compound; space group; method; result
alpha-PTa3; -; r²SCAN; "volume of the conventional unit cell 519.4 Å³; number of atoms in the cell 32"
cubic Zr3NbC4 (zirconium niobium carbide); #221; r²SCAN; "volume of the conventional unit cell (8 atoms) 100.5 Å³; volume per atom 12.56 Å³"
cubic platinum (Pt); #225; PET-OMAD-S (machine-learned potential); "volume of the conventional unit cell 59.99 Å³; number of atoms in the cell 4"
monoclinic magnesium sesquicarbide (Mg2C3); #12; HSE; "volume of the conventional unit cell (Z = 2) 108.2 Å³; volume per atom 10.82 Å³"
tetragonal Ca3NpN4 (calcium neptunium nitride); #139; r²SCAN; volume of the conventional unit cell (Z = 2) 232.8 Å³
scheelite-type sodium yttrium molybdate; #82; r²SCAN; volume of the conventional unit cell (Z = 2) 302.4 Å³
tetragonal HfZr3O8 (hafnium zirconium oxide); #115; PET-OMAD-S (machine-learned potential); "volume of the conventional unit cell 132.4 Å³; number of formula units Z 1; volume per atom 11.03 Å³"
PbZnTe2; P-4m2; PET-OMat-S (machine-learned potential); volume of the conventional unit cell (4 atoms) 152.9 Å³